{"formula": "HfNI", "sg": "R-3m", "case": "at 300 K", "xc": "r2SCAN+rVV10", "median phonon MFP for thermal transport [nm]": 51, "κ-weighted median phonon speed [km/s]": 2.3, "median τ_ph (heat carriers) [ps]": 21}
{"formula": "AcPtI", "case": "neutral antisite I on the Pt sublattice in a sheet, 24-atom cell", "xc": "GGA-PBEsol", "remark": "doubtful: the moment doesn't fit the electron count, so bands are partly filled on this k-mesh", "total magnetic moment per cell [Bohr magnetons]": 0.526, "maximum local spin moment [Bohr magnetons]": 0.021}
{"formula": "Na2AgPdF6", "sg": "P1", "xc": "r²SCAN", "m_e* [m0]": 2.40}
{"formula": "C16H12F2N2O", "sg": "P-1, no. 2", "xc": "r2SCAN+rVV10", "effective electron mass along a direction 2° from [010] [m0]": 4.3, "electron mass in a direction 17° away from the perpendicular to the b–c plane [m0]": 10}
{"formula": "film of Fm-3m HoTe(100) on Pm-3m BaZrO3(100), fit 2", "xc": "r2SCAN+rVV10 with HSE06 band edges", "remark": "this method failed a lab check: a barrier's change between two metals on one substrate; 4f levels left out", "n-type Schottky barrier height [eV]": 0.518, "p-type Schottky barrier height [eV]": 4.16}
{"formula": "TlSeO2F", "sg": "P2_1/m, no. 11", "xc": "HSE06+BSE", "exciton binding energy (lowest direct state) [eV]": 1.501, "photon energy of the first optically allowed exciton resonance [eV]": 3.069, "BSE refractive index at 589 nm": 1.996}
{"formula": "CuCrTiS4", "sg": "P2, no. 3", "xc": "r²SCAN", "sulfur 3p occupation number per atom": 4.7, "sulfur 3p band centre (filled states only, valence band top at zero) [eV]": -3.65}
{"formula": "lutetium oxysulphide (Lu2O2S)", "sg": "P-3m1, no. 164", "xc": "r²SCAN", "dω/dP of the highest-frequency phonon [cm-1/GPa]": 3.1, "mode Grüneisen parameter γ(ω_max)": 0.85, "lowest mode Grüneisen constant from 50 cm-1 upwards": 0.8, "B [GPa]": 137}
{"formula": "Pb7Bi4Te11Se2", "sg": "P-1", "xc": "r2SCAN+rVV10", "rigidity modulus [GPa]": 21, "E-modulus [GPa]": 51}
{"formula": "Sr2Cd4AlInSi2", "sg": "C2, no. 5", "case": "on the lattice of Sr2Zn4AlInSi2", "xc": "PET-MAD-S 1.6 (machine-learned potential)", "lowest q = 0 optical phonon frequency ν_opt (minus sign if imaginary) [cm-1]": 61.56}
{"formula": "Bi2Se2S", "sg": "R3m", "case": "at 300 K", "xc": "r2SCAN+rVV10", "lattice thermal conductivity along the a axis [W/(m K)]": 2.6, "phonon thermal conductivity along b [W/(m K)]": 2.6, "lattice part of the thermal conductivity along c [W/(m K)]": 0.76}
{"formula": "MgGa2GeN4", "sg": "I-42m, no. 121", "case": "Li substituting for Mg", "xc": "HSE", "remark": "further charges may be stable", "(0/-) acceptor level above the valence band [eV]": 0.72, "(0/-) acceptor level below the conduction band [eV]": 2.71}